Simulation summary

La2NiPtSi2 (Pc) by r2SCAN meta-GGA -> unit cell volume (12 atoms) 256.1 Å³, volume per atom 21.34 Å³